BaAu<sub>2</sub>GaSi [P4/nmm, #129], neutral barium-site vacancy, 30-atom cell / DFT-LDA / density of states N(E) averaged over approximately E<sub>F</sub> ± 0.4 eV 0.511 states/eV per atom
La<sub>2</sub>AgAl<sub>7</sub> [P4mm, #99] / DFT (PBEsol) / density of states N(E) averaged over approximately E<sub>F</sub> ± 0.4 eV 0.394 states/eV per atom
Ga<sub>2</sub>Al<sub>4</sub>N<sub>3</sub>As<sub>3</sub> [Cm, #8] / TM / density of states N(E) averaged over approximately E<sub>F</sub> ± 0.4 eV 0.067 states/eV per atom